Within r2SCAN, Al- or In-site Ga at the In0.5Al0.5As-on-InP(001) interface (0.72×10¹⁴ per cm²) is found to have an interfacial segregation energy relative to bulk InP of -0.03 eV, an interfacial segregation energy relative to bulk In0.5Al0.5As of -0.10 eV and a band offset shift (In0.5Al0.5As − InP) of 0.00 eV.
substitutional C on the N site at the AlN/GaN(0001) interface (2.85×10¹⁴ per cm²) was studied in HSE06, where its interfacial segregation energy relative to bulk GaN equals 0.00 eV, its interfacial segregation energy relative to bulk AlN equals -0.91 eV and its partition energy in AlN relative to GaN equals 0.91 eV.
substitutional In at the SiO2/Si(001) interface, Si site, dimer model (1.69×10¹⁴ per cm²) was studied in r2SCAN (remark: a nearly equal site gives another shift; an idealized interface; this method failed its lab check), where its solute segregation energy ΔE_seg referenced to a bulk-like site in Si equals -0.15 eV.
Al(001) contact on Ge(001) with interfacial Ge replaced by As (1.55×10¹⁴ per cm²) was studied in HSE06 (remark: the reference site may not be converged; an idealized interface; the same calculation in r2SCAN failed its lab check), where its solute segregation energy ΔE_seg referenced to a bulk-like site in Ge equals -0.91 eV.
Within r2SCAN, Ga- or In-site Sc at the In0.5Ga0.5As-on-InP(001) interface (1.43×10¹⁴ per cm²) is found to have an interfacial segregation energy relative to bulk InP of -0.01 eV, an interfacial segregation energy relative to bulk In0.5Ga0.5As of -0.17 eV, a partition energy in In0.5Ga0.5As relative to InP of 0.15 eV and a band offset shift (In0.5Ga0.5As − InP) of 0.00 eV.